DFT results

formula  space group  theory  result
HfFePtAl  F-43m  MACE-MPA-0 (machine-learned potential)  cell volume V 239.8 Å³; number of atoms in the cell 16
LuBiTe<sub>2</sub>S  Pnma  r2SCAN+D4  unit cell volume (Z = 4) 584.2 Å³; volume per atom 29.21 Å³
Au8Ga3  Cmmm  r2SCAN meta-GGA  cell volume (22 atoms) 423.3 Å³
tetradymite-type Sb<sub>2</sub>Te<sub>2</sub>Se  R-3m  MS2  unit-cell volume (hexagonal axes, 15 atoms) 457.7 Å³
Ag<sub>4</sub>Ge<sub>2</sub>Te<sub>5</sub>S  Cm  MACE-MPA-0 (machine-learned potential)  unit cell volume (24 atoms) 736.2 Å³
CsCl-type IrGa  Pm-3m  DFT (PBEsol)  cell volume V 27.72 Å³; number of formula units Z 1; volume per atom 13.86 Å³
rubidium niobate  Cmcm  r2SCANh  conventional cell volume (Z = 4) 364.6 Å³
CrReNi8  P4/m  r2SCAN meta-GGA  unit-cell volume (10 atoms) 108.3 Å³